YAuSn [P6₃mc] | DFT (PBEsol) | unit cell volume (Z = 2) 136.8 Å³
Na₂SeO₄ [Cmcm] | PET-OMat-S (machine-learned potential) | unit cell volume 408.1 Å³ | number of atoms in the cell 28
La₂CuTiS₆ [Fm3̄m] | MACE-MPA-0 (machine-learned potential) | unit cell volume (40 atoms) 837.0 Å³
Ti2CoNi3Al10 [Amm2] | r2SCAN meta-GGA | unit cell volume (Z = 2) 435.2 Å³
FePdNi3 [P-1] | DFT (PBEsol) | unit cell volume (Z = 2) 115.1 Å³
BaSr₂ZnTe₄ [P2/m] | r2SCAN meta-GGA | unit cell volume 294.5 Å³ | number of formula units Z 1
Co₂TaAl [Fm3̄m] | DFT (PBEsol) | unit cell volume (16 atoms) 204.2 Å³
Rb₄(NO₂)I₃ [C2] | r2SCAN meta-GGA | unit cell volume 774.8 Å³ | number of formula units Z 2
ScNbO4 [P-4m2] | MACE-MPA-0 (machine-learned potential) | unit cell volume 65.29 Å³ | number of formula units Z 1
CoAg3C6As6 [P-31m] | r2SCAN meta-GGA | unit cell volume (16 atoms) 382.1 Å³ | volume per atom 23.88 Å³
LiBeSb [P6₃mc] | WC | unit cell volume (Z = 2) 100.1 Å³ | volume per atom 16.69 Å³
Ga2AlPAs2 [P3m1] | MACE-MPA-0 (machine-learned potential) | unit cell volume 135.4 Å³ | number of atoms in the cell 6
PdPtF6 [R-3] | r2SCAN+rVV10+SOC | unit cell volume (hexagonal axes, 24 atoms) 306.4 Å³
Ag₂MgSiTe₄ [I4̄] | r2SCAN+rVV10 | unit cell volume 491.8 Å³ | number of formula units Z 2
LiTaO₂ [P6₃/mmc] | DFT (PBEsol) | unit cell volume 75.43 Å³ | number of formula units Z 2 | volume per atom 9.429 Å³
Cd₂Si₂BiP₃ [C2] | r2SCAN+rVV10 | unit cell volume 376.2 Å³ | number of formula units Z 2
MgRu₂CoC [P4/mmm] | BLYP | unit cell volume 65.15 Å³ | number of formula units Z 1
Ba2SrWO6 [P21] | r2SCAN meta-GGA | unit cell volume (20 atoms) 326.4 Å³
PdPt₃Si₄ [Pm] | DFT (PBEsol) | unit cell volume (Z = 1) 118.4 Å³
Li₂Ba₃PaO₆ [P3̄m1] | r2SCAN meta-GGA | unit cell volume (Z = 1) 226.3 Å³
DyScNi4 [F-43m] | r2SCAN meta-GGA | unit cell volume (Z = 4) 338.4 Å³ | volume per atom 14.10 Å³
KTi₂OS₂ [P4/mmm] | r2SCAN meta-GGA | unit cell volume (6 atoms) 114.5 Å³
MgV₂S₃ [P6₃/mmc] | r2SCAN meta-GGA | unit cell volume (Z = 2) 197.9 Å³ | volume per atom 16.49 Å³
W₂RhCo [I4/mmm] | DFT (PBEsol) | unit cell volume 109.0 Å³ | number of atoms in the cell 8 | volume per atom 13.63 Å³
Sn3Te2Cl2 [C2/m] | r2SCAN+rVV10 | unit cell volume 436.2 Å³ | number of atoms in the cell 14
VCu [P4/mmm] | optPBE-vdW | unit cell volume (2 atoms) 25.40 Å³ | volume per atom 12.70 Å³
Li₂CaSiSe₄ [I4̄2m] | r2SCAN+rVV10 | unit cell volume (Z = 2) 354.7 Å³ | volume per atom 22.17 Å³
Ca₂IrB [R3m] | r2SCAN meta-GGA | unit cell volume (hexagonal axes, Z = 3) 271.3 Å³ | volume per atom 22.61 Å³
KSrLa₃Te₁₀ [I4mm] | rev-vdW-DF2 | unit cell volume 993.3 Å³ | number of formula units Z 2 | volume per atom 33.11 Å³
Ni₃Hf₂S₂ [R3̄m] | DFT (PBEsol) | unit cell volume (hexagonal axes, Z = 3) 298.7 Å³
V₉Ir [C2/m] | DFT (PBEsol) | unit cell volume (20 atoms) 259.1 Å³
Cd₃In [Pm3̄m] | r2SCAN meta-GGA | unit cell volume 90.71 Å³ | number of atoms in the cell 4